First-principles data

Task: estimate the r²SCAN result for a self-trapped hole in SrBe2N2 in I4/mcm.
Answer: stabilisation energy of the self-trapped state 0.11 eV, Et − Ev 0.76 eV and lattice deformation energy 0.65 eV

Q: What does r2SCAN shifted to the HSE06 gap+SOC give for Ca₂PoI₂ in P-3m1, #164?
A: The calculated offset of the absorption onset above the band gap is 0.77 eV, the threshold energy for direct absorption of 10 per micrometer is 3.27 eV, the optical absorption coefficient for vertical transitions at a wavelength of 589 nm is 0.00 per μm and the ideal solar conversion efficiency of a 0.5 micron thick PV cell without phonon-assisted absorption is 2.2 %.

Q: What does r2SCAN+rVV10 give for cubic Na₂S(110) on a cubic Ge(110) substrate, lattice match 3?
A: The work of separation is 0.839 J/m^2, the minimum interfacial distance is 2.37 angstrom and the interface dipole Δ is -1.97 eV.

Task: estimate the r2SCAN+U shifted to the HSE06 gap result for CsNiGaF₆ in Imma, #74.
Answer: threshold energy for direct absorption of 1 per micrometer 6.37 eV, calculated offset of the absorption onset above the band gap 0.43 eV, threshold energy for direct absorption of 10 per micrometer 8.31 eV, optical absorption coefficient for vertical transitions at a wavelength of 589 nm 0.00 per μm and ideal solar conversion efficiency of a 0.5 micron thick PV cell without phonon-assisted absorption 0.0 %

Task: estimate the r2SCAN shifted to the HSE06 gap result for Hf₂ON₂ in P1, #1.
Answer: static refractive index n(0) 2.48, high-frequency dielectric constant 6.17, optical constant n at 589 nm 2.58, long-wavelength refractive-index anisotropy 0.029, optical anisotropy Δn (589 nm) 0.032 and V-number 20

Q: What does r²SCAN give for the (100) face of NdCr₄Al₈ in I4/mmm, #139 (terminated by Al over Al and 4 Cr and, on the other side, terminated by NdAl₄ over Al)?
A: The average surface energy is 1.46 J/m^2 and the mean direction-averaged surface stress (tensile positive) is 0.9 N/m.

Task: estimate the r²SCAN result for La₃AgAl₃Si₂ in P-62m, #189.
Answer: shear modulus 28.6 GPa, modulus of elasticity in tension 75.9 GPa, Poisson's coefficient ν 0.33, ρ 5.34 g cm⁻³, bulk modulus B 71.6 GPa and AU 5.7

Q: What does r2SCAN+rVV10 give for Rb₂K₂CdAs₂ in R-3m, #166?
A: The effective mass of electrons in the (001) plane is 0.28 m₀ and the conduction-band effective mass along c is 0.25 m₀.

Q: What does HSE06+D3 give for CdAlSbTe in R3m, #160?
A: The total (electronic + ionic) dielectric constant is 10.4.

Q: What does r²SCAN give for Zn3WN4 in Pmn21?
A: The formation energy from the elements is -0.42 eV per atom.

Q: What does r2SCAN+rVV10 shifted to the HSE06 gap give for Pr₂O₂IBr in P4mm, #99?
A: The static refractive index n(0) is 2.09, the high-frequency dielectric constant is 4.38, the optical constant n at 589 nm is 2.15, the long-wavelength refractive-index anisotropy is 0.081, the optical anisotropy Δn (589 nm) is 0.087 and the V-number is 29.

Task: estimate the r²SCAN result for C on O's site next to Li on Ga's site in β-Ga2O3 in C2/m (remark: C_O–Li_Ga(+4) has rearranged away from the named sites).
Answer: metastable E(4+/3+) - E_VBM 2.27 eV

Q: What does HSE06 give for Ca₃PbF₂ in Cmcm, #63?
A: The calculated smallest direct band-gap energy Eg,dir is 1.27 eV, the calculated band gap in the presence of spin-orbit coupling is 0.97 eV and the calculated min. direct gap (incl. SOC) is 0.97 eV.

Q: What does r2SCAN+rVV10 give for Np₂Cl₈F in P-1, #2?
A: The spin splitting between the valence band edges is 0.90 eV and the E_CBM(opposite spin) − E_CBM is 1.61 eV.

Q: What does HSE06+BSE give for CClN in I4mm, #107 (at a pressure of 4 GPa)?
A: The EB of the lowest-lying direct exciton is 2.149 eV, the photon energy of the first optically allowed exciton resonance is 5.280 eV and the n(589 nm) with excitonic effects is 1.797.

Task: estimate the HSE06 result for RbYMnWO₆ in P2₁, #4.
Answer: calculated smallest direct band-gap energy Eg,dir 3.56 eV and calculated band gap in the presence of spin-orbit coupling 3.33 eV